{"compound": "Sr6Ag3Fe5O10Se4", "space_group": "C222", "method": "r2SCAN", "volume of the conventional unit cell [Å³]": 896.6, "number of atoms in the cell": 56, "volume per atom [Å³]": 16.01}
{"compound": "GeO₂", "space_group": "I-43m, no. 217", "method": "PBE", "volume of the conventional unit cell (Z = 12) [Å³]": 744.5}
{"compound": "HgAuCsO₂", "space_group": "Cmme, no. 67", "method": "r2SCAN", "volume of the conventional unit cell (20 atoms) [Å³]": 449.5}
{"compound": "Cu₈IrMn₃Te₂", "space_group": "R-3m, no. 166", "method": "r2SCAN", "volume of the conventional unit cell (hexagonal axes) [Å³]": 780.4, "number of formula units Z": 3, "volume per atom [Å³]": 18.58}
{"compound": "CaMg5La2", "space_group": "I4/mmm", "method": "PET-OMAD-S (machine-learned potential)", "volume of the conventional unit cell (Z = 2) [Å³]": 441.4}
{"compound": "Zn₂KCsP₂", "space_group": "P-3m1, no. 164", "method": "HSE06", "volume of the conventional unit cell [Å³]": 160.2, "number of atoms in the cell": 6}
{"compound": "Zn₃PdNi₂Sc₆", "space_group": "Cmmm, no. 65", "method": "PET-OMat-S (machine-learned potential)", "volume of the conventional unit cell (Z = 2) [Å³]": 424.9}
{"compound": "CoIn2", "space_group": "P4/mmm", "method": "AM05", "volume of the conventional unit cell (Z = 1) [Å³]": 56.47}
{"compound": "ilmenite CdTiO3", "space_group": "R-3", "method": "SevenNet-l3i5 (machine-learned potential)", "volume of the conventional unit cell (hexagonal axes) [Å³]": 368.2, "number of formula units Z": 6, "volume per atom [Å³]": 12.27}
{"compound": "Al₂Ga₂PAs₃", "space_group": "Cm, no. 8", "method": "GFN1-xTB (tight binding)", "volume of the conventional unit cell [Å³]": 359.6, "number of formula units Z": 2}
{"compound": "BaGeAs2O8", "space_group": "C2/m", "method": "PBEsol", "volume of the conventional unit cell (24 atoms) [Å³]": 334.4}
{"compound": "Li2TlICl2", "space_group": "I-42m", "method": "LDA", "volume of the conventional unit cell [Å³]": 586.9, "number of atoms in the cell": 24}